* 2H-MoS2 (P63/mmc): r²SCAN+rVV10 with HSE06 band edges (remark: only lower bounds; The perfect crystal gains by a distortion that a defect or a carrier set off in another calculation, so it is probably unstable at 0 K, and these numbers are for the undistorted form) p type limit above valence band -1.32 eV, n type limit below conduction band -1.08 eV